Calculated properties

[SevenNet-0 (machine-learned potential)] ReO3-type AlF3: unit cell volume (4 atoms) = 48.00 Å³
[r²SCAN+rVV10] La2SbBr2 in R-3m, no. 166: unit cell volume (hexagonal axes) = 521.9 Å³, number of formula units Z = 3
[r²SCAN] HfYONTe in P-3m1, no. 164: unit cell volume (Z = 2) = 175.9 Å³
[r²SCAN] Ru2Sr5O9 in I4/mmm, no. 139: unit cell volume = 457.3 Å³, number of atoms in the cell = 32
[HSE12] Zn4HfTi in F-43m, no. 216: unit cell volume = 381.6 Å³, number of formula units Z = 4, volume per atom = 15.90 Å³
[LDA] Al2Mn in P6/mmm, no. 191 (remark: not the ground state; doubtful): unit cell volume = 37.85 Å³, number of formula units Z = 1, volume per atom = 12.62 Å³
[PBEsol] AlRh2Ta in P4/mmm, no. 123: unit cell volume (4 atoms) = 57.04 Å³, volume per atom = 14.26 Å³
[r²SCAN+rVV10] Bi3LaLi in Pbcm, no. 57: unit cell volume (20 atoms) = 583.4 Å³